Calculated properties

| Compound | Space group | Theory | Result |
|---|---|---|---|
| FePt$_5$ | C2/m, monoclinic | r2SCAN | Fe–Pt nearest-neighbor distance 2.69 angstrom; Pt–Pt nearest-neighbor distance 2.72 angstrom |
| Ba2(CO3)F2 | Pbcn | r2SCAN | C–O nearest-neighbor distance 1.29 angstrom; Ba–F nearest-neighbor distance 2.62 angstrom |
| RbIn$_2$PuI$_6$ | R3, rhombohedral | r2SCAN+rVV10 | Pu–I nearest-neighbor distance 3.09 angstrom; In–I nearest-neighbor distance 3.39 angstrom; Rb–I nearest-neighbor distance 3.54 angstrom |
| Nb$_2$Pd$_8$Ga | Immm, orthorhombic | r2SCAN | Pd–Ga nearest-neighbor distance 2.38 angstrom; Pd–Pd nearest-neighbor distance 2.68 angstrom; Nb–Pd nearest-neighbor distance 2.72 angstrom |
| Ta$_3$Mo$_2$B$_6$ | Cmmm, orthorhombic | r2SCAN | B–B nearest-neighbor distance 1.80 angstrom; Mo–B nearest-neighbor distance 2.33 angstrom; Ta–B nearest-neighbor distance 2.37 angstrom |
| LiPSe$_2$ | Cc, monoclinic | r2SCAN | P–Se nearest-neighbor distance 2.22 angstrom; Li–Se nearest-neighbor distance 2.74 angstrom |
| AcZnSnH | P3m1, trigonal | r2SCAN | Zn–H nearest-neighbor distance 1.79 angstrom; Ac–H nearest-neighbor distance 2.64 angstrom; Zn–Sn nearest-neighbor distance 2.66 angstrom |
| Mg$_5$CuAu$_4$ | P4/mmm, tetragonal | r2SCAN | Mg–Cu nearest-neighbor distance 2.75 angstrom; Mg–Au nearest-neighbor distance 2.80 angstrom |